Calculated properties

Crystal & Symmetry & Case & Method & Result \\
\hline
half-Heusler ScPdSb & F-43m, no. 216 & diffusion of interstitial Sc, path: the easiest & r2SCAN on a learned potential's paths & migration barrier 1.80 eV \\
ScInTe3 & Cmc21, no. 36 & - & r2SCAN+rVV10 & shear modulus 14 GPa; Young's modulus 36 GPa \\
Tl2NbV5O16 & P-1 & - & r²SCAN & net moment 0.0 μB per atom \\
4H-SiC & P63mc & Be on Si's site next to Ga on Si's site & r²SCAN & binding energy (positive if they attract) (Be_Si(0) + Ga_Si(0) → Be_Si–Ga_Si(0)) 0.25 eV; binding energy (positive if they attract) (Be_Si(0) + Ga_Si(-1) → Be_Si–Ga_Si(-1)) 0.19 eV; binding energy (positive if they attract) (Be_Si(-1) + Ga_Si(-1) → Be_Si–Ga_Si(-2)) -0.36 eV; binding energy (positive if they attract) (Be_Si(-2) + Ga_Si(-1) → Be_Si–Ga_Si(-3)) -0.97 eV \\